Task: estimate the r2SCAN with HSE06 band edges result for a Sr_Cs center in CsSbF4 [Pbam, orthorhombic] (Wyckoff site 4h, x = 0.14, y = 0.76, z = 0.5, growth conditions giving the lowest defect formation energy).
Answer: formation energy with Fermi level in mid gap 1.05 eV

Task: estimate the r2SCAN + spin-orbit coupling result for electrons in Mg3V2O8 [R-3m] (remark: The electrons are so heavy that they may hop rather than move in bands, which the calculation assumes).
Answer: Seebeck coefficient at 900 K (doping 1e+18 per cm³) -899 μV/K, Seebeck coefficient at 900 K (doping 1e+19 per cm³) -701 μV/K, Seebeck coefficient at 900 K (doping 1e+20 per cm³) -502 μV/K and Seebeck coefficient at 900 K (doping 1e+21 per cm³) -303 μV/K

Q: What does vdW-DF-C09 give for hexagonal HgO (-0.75% (10-10) biaxial strain)?
A: The calculated smallest direct gap is 0.603 eV.

Task: estimate the r2SCAN with HSE06 band edges result for a H_i center in magnesium zinc oxide (Mg2ZnO3) [P-3m1, trigonal].
Answer: unpaired electrons (charge +1) 0.00, unpaired electrons (charge 0) 1 and unpaired electrons (charge -1) 0.00